Calculated properties

BaAlSnH (space group P3m1) by PET-OMat-S+D3(BJ) (machine-learned potential) -> volume of the conventional unit cell 94.64 Å³, number of formula units Z 1
zinc metasilicate (space group #12) by PW91 -> volume of the conventional unit cell (20 atoms) 196.1 Å³
SnHf3N (space group #63) by r2SCAN -> volume of the conventional unit cell 351.6 Å³, number of atoms in the cell 20
InZn3Zr2 (space group #25) by r2SCAN+SOC -> volume of the conventional unit cell (6 atoms) 109.6 Å³
Al5Se8 (space group F-43m) by PBEsol -> volume of the conventional unit cell (Z = 4) 1115 Å³
SnSi7 (space group #121) by PBEsol -> volume of the conventional unit cell 344.7 Å³, number of formula units Z 2, volume per atom 21.54 Å³
ordered FrPtBr1.5Cl1.5 (space group #166) by r2SCAN -> volume of the conventional unit cell (hexagonal axes, 30 atoms) 831.8 Å³, volume per atom 27.73 Å³
Al4NbY (space group #216) by MACE-MPA-0 (machine-learned potential) -> volume of the conventional unit cell 427.6 Å³, number of formula units Z 4